First-principles data

When Cs3VBr6 [R-3c] is calculated with r²SCAN+U+rVV10, the bulk modulus is 11 GPa.
We ran r2SCAN on Sr2Pd3Sn [R-3m] and found that its bulk modulus is 78 GPa.
When ScMnNi [Imma] is calculated with r2SCAN, the bulk modulus is 111 GPa.
We ran r²SCAN+D3(BJ) on Zr4Ta4TeSe3 [I4mm] and found that its bulk modulus is 76 GPa.
We ran r2SCAN on Pr(SO4)Cl [P21/c] and found that its bulk modulus is 62 GPa.
We ran r2SCAN on Sr2IrIn6 [P-3m1] and found that its bulk modulus is 51 GPa.
When TiFe2Al5 [I4/mmm] is calculated with r2SCAN, the bulk modulus is 124 GPa.
We ran r2SCAN on Fe2NiRuP2 [Pmc21] and found that its bulk modulus is 219 GPa.
When Ca2NiPd [Fm-3m] is calculated with PET-OMat-S (machine-learned potential), the bulk modulus is 53 GPa.
We ran PBEsol on PdBe2 [R-3m] and found that its bulk modulus is 175 GPa.
When Rb2MgGeTe4 [I-42m] is calculated with PET-OMAD-S (machine-learned potential), the bulk modulus is 18 GPa.
When La14YZr [P4/mmm] is calculated with r2SCAN, the bulk modulus is 25 GPa.
We ran r2SCAN on Y3Rh2Si3 [Cmcm] and found that its bulk modulus is 115 GPa.
When CaY2Au4In [R-3m] is calculated with r2SCAN, the bulk modulus is 85 GPa.
We ran r2SCAN on MgAlSi [Pnma] and found that its bulk modulus is 74 GPa.
When ScRhZn2 [Pmmn] is calculated with r2SCAN, the bulk modulus is 125 GPa.